Q: What does r²SCAN give for Y2Ti2Ge2N in I4/mmm?
A: The 44 component of the elastic stiffness tensor in Voigt notation is 58.2 GPa.

Task: estimate the r²SCAN result for Zr2TiN2 in C2/m.
Answer: 46 component of the elastic stiffness tensor in Voigt notation -5.1 GPa

Task: estimate the r2SCAN+rVV10 result for ordered InSe0.75S0.25 in No. 31 (remark: elastically unstable).
Answer: 44 component of the elastic stiffness tensor in Voigt notation -6.8 GPa, 55 component of the elastic stiffness tensor in Voigt notation 6.6 GPa and 66 component of the elastic stiffness tensor in Voigt notation -8.4 GPa

Q: What does r2SCAN+rVV10 give for Ba2InSbTe5 in No. 36?
A: The 44 component of the elastic stiffness tensor in Voigt notation is 14.8 GPa, the 55 component of the elastic stiffness tensor in Voigt notation is 29.1 GPa and the 66 component of the elastic stiffness tensor in Voigt notation is 18.4 GPa.

Task: estimate the r²SCAN result for the Cr-Mn-Co compound CrMn3Co4 in No. 139.
Answer: 11 component of the elastic stiffness tensor in Voigt notation 325 GPa, 12 component of the elastic stiffness tensor in Voigt notation 42.4 GPa, 13 component of the elastic stiffness tensor in Voigt notation 117 GPa, 33 component of the elastic stiffness tensor in Voigt notation 239 GPa, 44 component of the elastic stiffness tensor in Voigt notation 146 GPa and 66 component of the elastic stiffness tensor in Voigt notation 66.1 GPa

Q: What does PBEsol+U give for GeTa3(PO4)6 in No. 146?
A: The 15 component of the elastic stiffness tensor in Voigt notation is 5.1 GPa.

Task: estimate the r²SCAN result for Rh4SiSb3 in No. 6.
Answer: 11 component of the elastic stiffness tensor in Voigt notation 238 GPa, 12 component of the elastic stiffness tensor in Voigt notation 148 GPa, 13 component of the elastic stiffness tensor in Voigt notation 110 GPa, 22 component of the elastic stiffness tensor in Voigt notation 220 GPa, 23 component of the elastic stiffness tensor in Voigt notation 113 GPa and 33 component of the elastic stiffness tensor in Voigt notation 200 GPa

Q: What does r²SCAN give for the Er-Hg compound ErHg in No. 221?
A: The 11 component of the elastic stiffness tensor in Voigt notation is 106 GPa, the 12 component of the elastic stiffness tensor in Voigt notation is 64.9 GPa and the 44 component of the elastic stiffness tensor in Voigt notation is 42.4 GPa.

Q: What does r2SCAN+U give for cobalt platinum fluoride (CoPtF6) in No. 148?
A: The 11 component of the elastic stiffness tensor in Voigt notation is 67.9 GPa, the 12 component of the elastic stiffness tensor in Voigt notation is 11.4 GPa, the 13 component of the elastic stiffness tensor in Voigt notation is 39.2 GPa, the 33 component of the elastic stiffness tensor in Voigt notation is 87.4 GPa, the 44 component of the elastic stiffness tensor in Voigt notation is 45.9 GPa and the 14 component of the elastic stiffness tensor in Voigt notation is -20.8 GPa.

Task: estimate the r²SCAN result for strontium palladium gallium germanide (SrPdGa2Ge) in No. 63.
Answer: 11 component of the elastic stiffness tensor in Voigt notation 108 GPa, 12 component of the elastic stiffness tensor in Voigt notation 62.2 GPa, 13 component of the elastic stiffness tensor in Voigt notation 58.2 GPa, 22 component of the elastic stiffness tensor in Voigt notation 125 GPa, 23 component of the elastic stiffness tensor in Voigt notation 43.7 GPa and 33 component of the elastic stiffness tensor in Voigt notation 117 GPa

Task: estimate the r2SCAN+U result for Fe(SeO3)2 in No. 14.
Answer: 44 component of the elastic stiffness tensor in Voigt notation 48.2 GPa, 55 component of the elastic stiffness tensor in Voigt notation 31.3 GPa, 66 component of the elastic stiffness tensor in Voigt notation 15.4 GPa, 15 component of the elastic stiffness tensor in Voigt notation 9.4 GPa, 25 component of the elastic stiffness tensor in Voigt notation 1.4 GPa and 35 component of the elastic stiffness tensor in Voigt notation -1.1 GPa

Q: What does r²SCAN give for the La-Cu-Zn compound LaCu2Zn2 in No. 139 (remark: elastically unstable)?
A: The 11 component of the elastic stiffness tensor in Voigt notation is 103 GPa, the 12 component of the elastic stiffness tensor in Voigt notation is 65.6 GPa, the 13 component of the elastic stiffness tensor in Voigt notation is 78.5 GPa, the 33 component of the elastic stiffness tensor in Voigt notation is 97.8 GPa, the 44 component of the elastic stiffness tensor in Voigt notation is 34.8 GPa and the 66 component of the elastic stiffness tensor in Voigt notation is -0.7 GPa.

Task: estimate the r²SCAN result for zinc palladium gold oxide (ZnPd2AuO6) in No. 65.
Answer: 44 component of the elastic stiffness tensor in Voigt notation 0.9 GPa, 55 component of the elastic stiffness tensor in Voigt notation 60.0 GPa and 66 component of the elastic stiffness tensor in Voigt notation 101 GPa

Task: estimate the r²SCAN result for the Sr-Au-In compound SrAu2In5 in No. 71.
Answer: 44 component of the elastic stiffness tensor in Voigt notation 22.2 GPa, 55 component of the elastic stiffness tensor in Voigt notation 13.7 GPa and 66 component of the elastic stiffness tensor in Voigt notation 25.2 GPa

Task: estimate the r²SCAN result for zirconium nickel iridium silicide (Zr2NiIr3Si4) in No. 115.
Answer: 11 component of the elastic stiffness tensor in Voigt notation 259 GPa, 12 component of the elastic stiffness tensor in Voigt notation 156 GPa, 13 component of the elastic stiffness tensor in Voigt notation 197 GPa, 33 component of the elastic stiffness tensor in Voigt notation 285 GPa, 44 component of the elastic stiffness tensor in Voigt notation 74.0 GPa and 66 component of the elastic stiffness tensor in Voigt notation 96.1 GPa

Q: What does r²SCAN give for ZrCoPtIn in F-43m?
A: The 11 component of the elastic stiffness tensor in Voigt notation is 206 GPa, the 12 component of the elastic stiffness tensor in Voigt notation is 138 GPa and the 44 component of the elastic stiffness tensor in Voigt notation is 95.7 GPa.

Q: What does r2SCAN+U give for CaV(BO3)2 in No. 2?
A: The 45 component of the elastic stiffness tensor in Voigt notation is -1.1 GPa, the 46 component of the elastic stiffness tensor in Voigt notation is -21.0 GPa and the 56 component of the elastic stiffness tensor in Voigt notation is 24.1 GPa.

Q: What does r²SCAN give for Ba4MgGe2N6 in Fddd?
A: The 44 component of the elastic stiffness tensor in Voigt notation is 19.2 GPa, the 55 component of the elastic stiffness tensor in Voigt notation is 14.2 GPa and the 66 component of the elastic stiffness tensor in Voigt notation is 18.9 GPa.

Task: estimate the r²SCAN result for Y3WO6(BO3) in P63.
Answer: 11 component of the elastic stiffness tensor in Voigt notation 215 GPa, 12 component of the elastic stiffness tensor in Voigt notation 79.4 GPa, 13 component of the elastic stiffness tensor in Voigt notation 78.5 GPa, 33 component of the elastic stiffness tensor in Voigt notation 244 GPa and 44 component of the elastic stiffness tensor in Voigt notation 58.3 GPa

Task: estimate the r2SCAN+rVV10 result for difluorochloronium hexafluoroarsenate in No. 15.
Answer: 11 component of the elastic stiffness tensor in Voigt notation 24.7 GPa, 12 component of the elastic stiffness tensor in Voigt notation 4.8 GPa, 13 component of the elastic stiffness tensor in Voigt notation 15.6 GPa, 22 component of the elastic stiffness tensor in Voigt notation 29.8 GPa, 23 component of the elastic stiffness tensor in Voigt notation 7.5 GPa and 33 component of the elastic stiffness tensor in Voigt notation 21.6 GPa

Q: What does r²SCAN give for the Zr-Mo-Al compound Zr2MoAl in No. 123?
A: The 11 component of the elastic stiffness tensor in Voigt notation is 212 GPa, the 12 component of the elastic stiffness tensor in Voigt notation is 96.4 GPa, the 13 component of the elastic stiffness tensor in Voigt notation is 90.5 GPa, the 33 component of the elastic stiffness tensor in Voigt notation is 177 GPa, the 44 component of the elastic stiffness tensor in Voigt notation is 42.9 GPa and the 66 component of the elastic stiffness tensor in Voigt notation is 64.3 GPa.

Q: What does r2SCAN+U give for Cu2NiF5 in Cmcm?
A: The 44 component of the elastic stiffness tensor in Voigt notation is 19.7 GPa, the 55 component of the elastic stiffness tensor in Voigt notation is 14.4 GPa and the 66 component of the elastic stiffness tensor in Voigt notation is 8.6 GPa.

Task: estimate the r²SCAN result for the Ba-Ir-Ag-Ga compound BaIrAgGa2 in No. 123.
Answer: 11 component of the elastic stiffness tensor in Voigt notation 241 GPa, 12 component of the elastic stiffness tensor in Voigt notation 11.3 GPa, 13 component of the elastic stiffness tensor in Voigt notation 12.2 GPa, 33 component of the elastic stiffness tensor in Voigt notation 171 GPa, 44 component of the elastic stiffness tensor in Voigt notation 6.8 GPa and 66 component of the elastic stiffness tensor in Voigt notation 10.2 GPa

Task: estimate the r²SCAN result for copper magnesium oxide (Cu11Mg4O15) in No. 6.
Answer: 44 component of the elastic stiffness tensor in Voigt notation 60.4 GPa, 55 component of the elastic stiffness tensor in Voigt notation 36.9 GPa, 66 component of the elastic stiffness tensor in Voigt notation 95.3 GPa, 15 component of the elastic stiffness tensor in Voigt notation 7.7 GPa, 25 component of the elastic stiffness tensor in Voigt notation 4.5 GPa and 35 component of the elastic stiffness tensor in Voigt notation 4.4 GPa